When AgSc(SO4)2 in C2/m is calculated with DFT (r2SCAN), the constant-volume heat capacity (Cv, 50 K) is 53 J/(mol K), the constant-volume heat capacity (Cv, 100 K) is 100 J/(mol K), the constant-volume heat capacity (Cv, 200 K) is 160 J/(mol K), the constant-volume heat capacity (Cv, 298 K) is 198 J/(mol K), the constant-volume heat capacity (Cv, 600 K) is 258 J/(mol K) and the constant-volume heat capacity (Cv, 1000 K) is 282 J/(mol K).

We ran DFT (r2SCAN) on HoIrSi3 in I4mm (remark: 4f levels left out) and found that its E above hull is 15 meV per atom, its density of states at the Fermi energy is 0.24 per eV per atom, its γ_bare is 2.85 mJ/(mol K²), its D_calc is 8.69 g/cc and its formation energy with SOC is -0.815 eV per atom.

We ran PBEsol+DMFT on TiNiAg in I4mm and found that its linear specific heat coefficient γ is 3.690 mJ/(mol K²).

When Pd6CuAl2 in Fmmm is calculated with DFT (r2SCAN), the E above hull is 0.0 meV per atom, the cohesive energy (E_coh) is 4.58 eV per atom, the density of states at the Fermi energy is 0.30 per eV per atom, the γ_bare is 6.39 mJ/(mol K²) and the D_calc is 9.89 g/cc.

When Ti3TaSn2C2 in P3m1 is calculated with DFT (r2SCAN), the E above hull is 24 meV per atom, the cohesive energy (E_coh) is 6.18 eV per atom, the density of states at the Fermi energy is 0.46 per eV per atom, the γ_bare is 8.64 mJ/(mol K²), the D_calc is 8.11 g/cc and the formation energy with SOC is -0.707 eV per atom.

When LuBi2O4Cl in P4/mmm is calculated with DFT (r2SCAN), the phonon entropy at 50 K is 24.8 J/(mol K), the phonon entropy at 100 K is 73.6 J/(mol K), the phonon entropy at 200 K is 156.8 J/(mol K), the phonon entropy at 298 K is 220.0 J/(mol K), the phonon entropy at 600 K is 347.2 J/(mol K) and the phonon entropy at 1000 K is 446.4 J/(mol K).

We ran DFT (r2SCAN) on TaAlGe in Fdd2 and found that its E above hull is 17 meV per atom, its cohesive energy (E_coh) is 5.44 eV per atom, its density of states at the Fermi energy is 0.28 per eV per atom, its γ_bare is 1.98 mJ/(mol K²), its D_calc is 9.68 g/cc and its formation energy with SOC is -0.297 eV per atom.

When amorphous Fe56Co20B16P8 is calculated with DFT (r2SCAN) (remark: a learned potential made the glass), the vibrational entropy at 300 K is 3.07 k_B per atom and the vibrational zero-point energy is 47.7 meV per atom.

We ran DFT (r2SCAN) on TiCuZn6 in Amm2 and found that its E above hull is 72 meV per atom, its cohesive energy (E_coh) is 2.27 eV per atom, its density of states at the Fermi energy is 0.35 per eV per atom, its γ_bare is 6.64 mJ/(mol K²) and its D_calc is 7.40 g/cc.

We ran DFT (r2SCAN) on LuScO3 in P6_3cm and found that its phonon entropy at 50 K is 6.0 J/(mol K), its phonon entropy at 100 K is 23.0 J/(mol K), its phonon entropy at 200 K is 63.0 J/(mol K), its phonon entropy at 298 K is 98.0 J/(mol K), its phonon entropy at 600 K is 173.5 J/(mol K) and its phonon entropy at 1000 K is 235.0 J/(mol K).

When LiLa2AuO6 in P21/c (element: Au) is calculated with a learned potential, harmonic, at constant volume, on a structure that the potential relaxed and DFT didn't, the lattice specific heat C_v at 298 K (harmonic phonons, ML potential) is 197 J/(mol K).

When Ru5Ga in Cmmm is calculated with PBEsol+DMFT, the linear specific heat coefficient γ is 21.402 mJ/(mol K²).

When LaPdZn4 in Pmma is calculated with DFT (r2SCAN), the E above hull is 84 meV per atom, the cohesive energy (E_coh) is 2.73 eV per atom, the density of states at the Fermi energy is 0.53 per eV per atom, the γ_bare is 7.50 mJ/(mol K²) and the D_calc is 7.48 g/cc.

We ran PBEsol+DMFT on a (11-20) film of BaNiF6 (about 11 Å thick, with Cl for the outermost F) and found that its linear specific heat coefficient γ is 48.104 mJ/(mol K²).

When FeHgAsO in P4/nmm is calculated with DFT (r2SCAN), the E above hull is 393 meV per atom, the cohesive energy (E_coh) is 3.06 eV per atom, the density of states at the Fermi energy is 0.11 per eV per atom, the γ_bare is 1.04 mJ/(mol K²), the D_calc is 7.48 g/cc and the formation energy with SOC is -0.368 eV per atom.

We ran r2SCAN+rVV10 on La3ScO in Pm-3m and found that its E above hull is 55 meV per atom, its cohesive energy (E_coh) is 5.20 eV per atom, its density of states at the Fermi energy is 0.81 per eV per atom, its γ_bare is 9.55 mJ/(mol K²) and its D_calc is 5.97 g/cc.